According to DFT-r2SCAN, iridium oxide (IrO₃) (#182) has a ΔHf of -0.61 eV per atom.
At the B1WC level, ordered Hg₀.₇₅Mg₀.₂₅S₀.₅Se₀.₅ (#35) shows an atomic volume of 26.1 Å^3/atom.
According to r2SCAN+rVV10, a cubic Al(111)/tetragonal KAlF₄(102) junction, coincidence cell 3 (remark: this method failed a lab check: work of separation) has an ideal work of separation (W_sep) of 0.198 J m⁻².
According to r2SCAN+rVV10, cubic perovskite BaNbO₃ (#221) (remark: doubtful: it includes the strain energy of another functional's geometry) has a ΔHf of -3.14 eV per atom.